Computed values

According to r2SCAN + SOC, Fr₃AuS₂ (R3̄c, #167) has a valence spin splitting of 0.00 meV, a valence spin splitting coefficient α of 0.00 eV Å, a conduction spin splitting of 0.00 meV and a conduction spin splitting coefficient α of 0.00 eV Å. According to r2SCAN+U, CuMn₂Ti₃(PO₄)₆ (P1, #1) has an elastic constant (C11) of 191 GPa, an elastic constant (C12) of 110 GPa, an elastic constant (C13) of 80.5 GPa, an elastic constant (C22) of 175 GPa, an elastic constant (C23) of 99.2 GPa and an elastic constant (C33) of 198 GPa. At the EAM (force field) level, Pt₂Au₁₉Cu₁₄ (P1̄, #2) (middle dopant pair) shows an interaction energy of the pair (negative for attraction) of -0.068 eV. At the r2SCAN meta-GGA level, the (210) surface of TaNb4Fe4Ge4 (I4/m) shows a work function of 4.2 eV. At the r2SCAN meta-GGA level, CsKC4N6 (C2/c) shows an isochoric specific heat at 298 K of 0.668 J/(g K). According to r2SCAN+rVV10, Ti-terminated Mn5Si3-structured pentatitanium trisilicide (0001) with a copper(001) overlayer has a work of separation of 3.53 J/m², a work of adhesion (at most twice the metal's surface energy) of 3.53 J/m², a contact angle of 42 degrees and a spacing of 0.87 Å. At the DFT-LDA level, a neutral germanium self-interstitial in SrCuGe (P4/nmm, #129) (supercell size: 24 atoms) shows a density of states within about 0.4 eV of the Fermi level of 0.423 states/eV per atom. At the r2SCAN meta-GGA level, NH₄ZnBP₂O₈ (P1̄, #2) shows a mean Bader basin volume (N) of 16.7 Å³, a mean Bader basin volume (H) of 2.7 Å³, a mean Bader basin volume (Zn) of 10.7 Å³, a mean Bader basin volume (B) of 1.1 Å³, a mean Bader basin volume (P) of 2.7 Å³ and a mean Bader basin volume (O) of 16.0 Å³. At the r2SCAN meta-GGA level, La₃MnAlS₇ (P6₃, #173) shows a mean linear thermal expansion (1000 K) of 11.5 ppm/K and a mean linear thermal expansion (1300 K) of 11.6 ppm/K. According to r2SCAN+rVV10, KCuBr₃ (P2₁/c, #14) has a volume of 27 Å³ per atom. According to r2SCAN+rVV10, Ba₂AuS (Pmmn, #59) has an electrons per atom (filled shells, Ba 5p) of 6.0, a band centre from the Fermi level (filled shells, Ba 5p) of -14.24 eV, an electrons per atom (filled shells, Au 5d) of 9.9, a band centre from the Fermi level (filled shells, Au 5d) of -4.83 eV, an electrons per atom (filled shells, S 3p) of 5.5 and a band centre from the Fermi level (filled shells, S 3p) of -3.41 eV. According to r2SCAN+rVV10, Cs₂AgGdCl₆ (Fm3̄m, #225) has a nearest neighbours (Gd–Cl) of 2.65 Å, a nearest neighbours (Ag–Cl) of 2.69 Å and a nearest neighbours (Cs–Cl) of 3.78 Å. At the HSE06 hybrid DFT level, interstitial H next to interstitial H in wurtzite AlN (P63mc) shows a transition level above valence band (+2/0) of 2.30 eV, a transition level below conduction band (+2/0) of 3.30 eV, a transition level above valence band (0/-2) of 4.21 eV and a transition level below conduction band (0/-2) of 1.38 eV. At the r2SCAN meta-GGA level, a dilute S solute in SrPdSn3 (I4mm) (remark: it replaces Sn) shows a heat of solution at saturation of 2.37 eV and a change of volume of -2.2 Å³ per solute atom. According to r2SCAN meta-GGA, VFeRhZn (F4̄3m, #216) has a nearest neighbours (Fe–Zn) of 2.55 Å, a nearest neighbours (V–Fe) of 2.55 Å and a nearest neighbours (V–Rh) of 2.55 Å. At the r2SCAN+rVV10 shifted to the HSE06 gap level, MoO₃ (molybdic oxide) (Pc, #7) shows a refractive index at long wavelengths of 2.42, an electronic permittivity of 5.85, a refractive index at 589 nm of 2.55, a birefringence at long wavelengths of 0.279, a birefringence at 589 nm of 0.360 and an onset of direct absorption at 1 per μm of 3.20 eV. Measurements on MoO3 (Pnma) find a refractive index of 2.3 and an electronic permittivity of 5.31.